DFT results

Within r2SCAN meta-GGA, orthorhombic HBO2 in #33 is found to have a cell volume V (Z = 4) of 109.1 Å³ and a volume per atom of 6.820 Å³. Within HSE06 hybrid DFT, Cd3ZnSTe3 in P3m1 is found to have a volume of the unit cell of 249.2 Å³ and a number of atoms in the cell of 8. Within DFT (PBEsol), rhombohedral ordered Cd0.6Mg0.4S0.2Te0.8 in #160 is found to have a conventional cell volume (hexagonal axes) of 950.8 Å³ and a number of atoms in the cell of 30. Within revPBE+D3, NaCl-type CaSe is found to have a unit cell volume of 200.0 Å³ and a number of formula units Z of 4. trigonal Ti3WAl2 in #164 was studied in EAM (force field), where its volume of the unit cell equals 106.3 Å³ and its number of formula units Z equals 1. Within r2SCAN meta-GGA, monoclinic RbAg(IO3)4 in #5 is found to have a conventional cell volume of 599.4 Å³, a number of formula units Z of 2 and a volume per atom of 16.65 Å³. AgRh3Ni4Pt in Cm was studied in DFT (PBEsol), where its volume of the conventional unit cell (Z = 2) equals 230.5 Å³ and its volume per atom equals 12.80 Å³. orthorhombic AgRhF4 in #65 was studied in r2SCAN+D3(BJ)-ATM, where its volume of the conventional unit cell equals 174.6 Å³, its number of formula units Z equals 2 and its volume per atom equals 14.55 Å³. Within r2SCAN+rVV10, orthorhombic AgSb5 in #65 is found to have a cell volume V of 328.0 Å³, a number of formula units Z of 2 and a volume per atom of 27.33 Å³. Within r2SCAN meta-GGA, CrRuAs in P-62m is found to have a unit cell volume (9 atoms) of 132.7 Å³. Li7O2N in R3m was studied in HSE06 hybrid DFT, where its cell volume V (hexagonal axes, 30 atoms) equals 274.2 Å³. tetragonal WCu2Ni in #123 was studied in r2SCAN meta-GGA, where its volume of the conventional unit cell equals 50.15 Å³ and its number of atoms in the cell equals 4. Sc2ZnAl3 in R-3m was studied in r2SCAN meta-GGA, where its unit cell volume (hexagonal axes, 18 atoms) equals 316.1 Å³. cubic AlGa3As4 in #221 was studied in DFT (PBE), where its cell volume equals 155.0 Å³ and its number of formula units Z equals 1. Within PBE0, CuFeSe2 in P-42m is found to have a conventional cell volume (8 atoms) of 182.5 Å³ and a volume per atom of 22.81 Å³. PuTeO5 in Pbcm was studied in r2SCAN+rVV10, where its cell volume V (28 atoms) equals 416.1 Å³. tetragonal Sc2HfAu in #123 was studied in r2SCAN meta-GGA, where its cell volume V equals 85.40 Å³ and its number of formula units Z equals 1. PtAsS in Pca21 was studied in r2SCAN meta-GGA, where its conventional cell volume equals 215.8 Å³ and its number of formula units Z equals 4. hexagonal NiAuCu3In in #187 was studied in r2SCAN meta-GGA, where its volume of the conventional unit cell equals 84.42 Å³ and its number of atoms in the cell equals 6. rhombohedral ordered Sr1.75Ca0.25RuGa in #160 was studied in HSE06 hybrid DFT, where its cell volume V (hexagonal axes) equals 1562 Å³ and its number of atoms in the cell equals 48. tetragonal AgZn2AlSe4 in #121 was studied in r2SCAN+rVV10, where its cell volume V (Z = 2) equals 373.4 Å³. Y4SiTe3 in P2/c was studied in r2SCAN+rVV10, where its unit cell volume equals 451.2 Å³ and its number of atoms in the cell equals 16. Within MACE-MPA-0 (machine-learned potential), orthorhombic Ge3SeTe2 in #59 is found to have a unit cell volume (12 atoms) of 311.2 Å³. Within r2SCAN+rVV10, monoclinic BiMgScSe4 in #10 is found to have a volume of the conventional unit cell of 171.2 Å³ and a number of atoms in the cell of 7. hexagonal Zr6FeSn2 in #189 was studied in HSE06 hybrid DFT, where its unit cell volume equals 191.4 Å³, its number of formula units Z equals 1 and its volume per atom equals 21.26 Å³. Within SevenNet-0 (machine-learned potential), monoclinic InBiS2 in #12 is found to have a unit cell volume (16 atoms) of 436.2 Å³. Within PET-OMat-S (machine-learned potential), orthorhombic Co4SiGe in #26 is found to have a cell volume V of 133.5 Å³ and a number of formula units Z of 2. tetragonal In2AlAsSb2 in #119 was studied in rSCAN, where its conventional cell volume equals 371.7 Å³ and its number of atoms in the cell equals 12. orthorhombic CaO2 in #33 was studied in r2SCAN meta-GGA, where its unit cell volume equals 150.1 Å³, its number of atoms in the cell equals 12 and its volume per atom equals 12.51 Å³. cubic CuV2S4 in #216 was studied in r2SCAN meta-GGA, where its unit-cell volume equals 954.2 Å³ and its number of atoms in the cell equals 56. Within SCAN, hexagonal Lu5Si3 in #193 is found to have a conventional cell volume (Z = 2) of 350.1 Å³ and a volume per atom of 21.88 Å³. Within PET-MAD-S 1.6 (machine-learned potential), tetragonal RbAu4In2 in #140 is found to have a conventional cell volume of 671.8 Å³ and a number of atoms in the cell of 28.